ensemble Monte Carlo (on r2SCAN's valleys corrected by HSE06) predicts that zinc-blende GaP (F-43m) has a relative decrease in electron velocity between the peak-velocity field and twice that field of 13 %, a maximum of the electron velocity–field curve of 0.91 10⁷ cm/s, an E-field to attain 90% of max. electron velocity of 72 kV/cm, a MC-simulated electron mobility μn along the applied field of 250 cm²/Vs, an average electron energy at 100 kV/cm of 0.139 eV and an electron v_avg from x = 0 to 50 nm under an applied field of 100 kV/cm of 0.94 10⁷ cm/s.
ensemble Monte Carlo (on r2SCAN's valleys corrected by HSE06) gives CuGaSeS (I212121, orthorhombic) a relative decrease in electron velocity between the peak-velocity field and twice that field of 30 %, a maximum of the electron velocity–field curve of 1.77 10⁷ cm/s, an E-field to attain 90% of max. electron velocity of 17 kV/cm, a MC-simulated electron mobility μn along the applied field of 1400 cm²/Vs, an electron peak-velocity field of 25 kV/cm and an average electron energy at 100 kV/cm of 0.763 eV.